1. orthorhombic N$_{4}$ZnZr$_{6}$ (space group Cmcm): r2SCAN meta-GGA K$_{0}$ 194 GPa
2. triclinic PSSe$_{3}$Y (space group P$\bar{1}$): r2SCAN+rVV10 effective mass of electrons at an angle of 26° to [11$\bar{1}$] 0.58 m₀, effective mass of electrons at an angle of 27° to [1$\bar{1}$$\bar{1}$] 0.84 m₀, effective mass of electrons at an angle of 24° to [101] 2.1 m₀
3. monoclinic InO$_{5}$SrTa (space group C2/c), electrons in the conduction band: HSE06 + SOC Seebeck coefficient at room temperature and a carrier concentration of 1e+18 cm⁻³ -397 uV/K, Seebeck coefficient at room temperature and a carrier concentration of 1e+19 cm⁻³ -207 uV/K, Seebeck coefficient at room temperature and a carrier concentration of 1e+20 cm⁻³ -67 uV/K
4. trigonal Cd$_{6}$S$_{4}$SeTe (space group P3m1): Stillinger-Weber (force field) average volume per atom 26.7 A^3/atom
5. tetragonal K$_{2}$NpS$_{4}$ (space group I4/mmm): r2SCAN+rVV10 shifted to the HSE06 gap calculated excess of the optical onset over the energy gap 0.35 eV, direct absorption onset at α = 10 μm⁻¹ 1.37 eV, α at 589 nm (direct transitions only) 22 per μm, theoretical maximum power conversion efficiency of a 0.5 μm thick solar cell from direct absorption 24.2 %
6. Cu2InAlTe4 (space group I-42m), Sn on In's site: r2SCAN+rVV10 with HSE06 band edges zero-phonon line (ZPL) for hole capture at q = 0 0.65 eV, relaxation energy for hole capture in charge state 0 0.15 eV, average phonon energy for hole capture in charge state 0 21 meV, lower-bound estimate of the Huang–Rhys parameter S for hole trapping in charge state 0 7.4, classical NMP hole-capture barrier (initial charge state 0) 0.40 eV, emission maximum assuming radiative hole capture by a center of charge 0 0.50 eV
7. cubic yttrium hexaboride (space group Pm$\bar{3}$m), platinum incorporated on the yttrium sublattice, substitution level 1/4: GGA-PBEsol mean density of states in a window of roughly ±0.4 eV centred on E$_{F}$ 0.111 states/eV per atom
8. orthorhombic CoCrV$_{6}$ (space group Cmmm): r2SCAN meta-GGA magnetic moment on the cobalt atom 0.38 μ_B
9. orthorhombic zirconium triselenide (space group Cmcm), Zr 3d5/2 level: HSE06 hybrid DFT binding energy with respect to the top of the valence band 178.96 eV
10. CuZrTiO5 (space group P212121): r2SCAN+U first-neighbor distance r(Ti–O) 1.85 angstrom, first-neighbor distance r(Cu–O) 1.93 angstrom, first-neighbor distance r(Zr–O) 2.09 angstrom
11. orthorhombic ILuSe (space group Pmmn): r2SCAN+rVV10 hole eff. mass (a direction) 0.36 m₀, m*$_{h}$,b 0.72 m₀, hole eff. mass (c direction) 1.4 m₀
12. CsLiZnPo2 (space group I-4m2): HSE06 hybrid DFT calculated bandgap energy 1.54 eV
13. orthorhombic BaFN$_{2}$ (space group Pmmn): r2SCAN meta-GGA 400–700 nm absorption cross section per volume of a sphere in water in the small-particle limit 0.15 μm²/μm³, 700–1350 nm absorption cross section per volume of a sphere in water in the small-particle limit 25 μm²/μm³
14. tetragonal O$_{6}$Sc$_{2}$W (space group P4$_{2}$/mnm), zirconium incorporated on the scandium sublattice, in the growth environment that most promotes this defect: r2SCAN with HSE06 band edges (remark: further charges may be stable) defect formation energy at mid-gap -0.72 eV
15. orthorhombic dibismuth triselenide, oxygen incorporated on the selenium sublattice, Wyckoff position 4c at (0.22, 0.25, 0.3), growth conditions giving the defect its lowest formation energy: r2SCAN+rVV10 with HSE06 band edges formation energy at the VBM for charge state +2 -0.39 eV, formation energy at the VBM for charge state +1 0.73 eV, formation energy at the VBM for charge state 0 0.68 eV
16. Li2NiAlO4 (space group P2/m): r2SCAN+U nickel electric field gradient (EFG) asymmetry parameter 0.11, aluminum electric field gradient (EFG) asymmetry parameter 0.38
17. AlAs0.875P0.125/Al0.25Ga0.75As0.875P0.125 on AlP0.625Sb0.375(001): HSE06 + SOC CBO (Al$_{0.25}$Ga$_{0.75}$As$_{0.875}$P$_{0.125}$ − AlAs$_{0.875}$P$_{0.125}$) 0.135 eV, VBO (AlAs$_{0.875}$P$_{0.125}$ − Al$_{0.25}$Ga$_{0.75}$As$_{0.875}$P$_{0.125}$) -0.449 eV, calculated band gap E$_{g}$ of AlAs$_{0.875}$P$_{0.125}$ 1.844 eV, calculated band gap E$_{g}$ of Al$_{0.25}$Ga$_{0.75}$As$_{0.875}$P$_{0.125}$ 1.529 eV
18. rhombohedral thallium(I) hexafluoroantimonate (space group R$\bar{3}$): DFT-LDA average volume per atom 14.3 A^3/atom
19. tetragonal Rh$_{9}$Ta$_{2}$Ti (space group P4/mmm): r2SCAN meta-GGA ⟨V$_{Bader}$⟩(Ti) 9.0 Å³, ⟨V$_{Bader}$⟩(Ta) 12.0 Å³, ⟨V$_{Bader}$⟩(Rh) 15.3 Å³
20. 4H-carborundum, carbon-on-silicon antisite adjacent to interstitial fluorine: HSE06 hybrid DFT (remark: C_Si–F_i can rearrange into a lower defect) pair binding energy (positive = bound) for C$_\text{Si}^{×}$ + F$_\text{i}$′ → (C$_\text{Si}$-F$_\text{i}$)′ -0.20 eV
21. orthorhombic Fe$_{4}$Pb$_{2}$W (space group Ibam): r2SCAN meta-GGA theoretical density 11.09 g/cc, E$_{compound}$ − E$_{competing}$ phases 519 meV atom⁻¹, cohesive energy 4.09 eV atom⁻¹, density of states at the Fermi energy 0.69 per eV per atom
22. TiTaO3N (space group P21), (101) surface: r2SCAN meta-GGA surface IP 6.21 eV
23. Cmcm CaAg(001)/Cmcm ZrGe$_{2}$(010) interface: r2SCAN+rVV10 separation work 2.38 J m⁻², d$_{min}$ (film–substrate) 2.68 angstrom, V$_{CPD}$ -2.03 eV
24. rhombohedral NpRb$_{3}$Te$_{8}$Y$_{3}$ (space group R$\bar{3}$m): r2SCAN+rVV10 shifted to the HSE06 gap long-wavelength refractive index 2.44, high-frequency dielectric constant 5.96, refractive index at a wavelength of 589 nm 3.05, long-wavelength Δn 0.224, birefringence value (Δn) at λ = 589 nm 0.854, direct absorption onset at α = 1 μm⁻¹ 1.97 eV